Simulation summary

crystal	symmetry	theory	compliances at 0 K (S11 + S12) [1/TPa]	compliances at 0 K (S13) [1/TPa]	compliances at 0 K (S33) [1/TPa]
titanium aluminium carbide 312	P63/mmc	r2SCAN	2.39	-0.52	3.45
ordered Ga0.5Al0.5Sb	P-4m2	r2SCAN+rVV10	11.1	-5.17	16.3